Calculated properties

## CaZrHf2O7 in C2
HSE06+BSE results
binding energy E_bind of the lowest momentum-direct exciton: 0.940 eV
lowest bright exciton energy: 5.404 eV
refractive index at 589 nm including excitonic effects: 2.019

## Sr8AgGa2 in C2/m
r²SCAN results
bulk modulus B0: 18 GPa